When orthorhombic LaFe$_{2}$GeN [Cmcm, No. 63] is calculated with r2SCAN, the highest-frequency N NQR line is 0.107 MHz.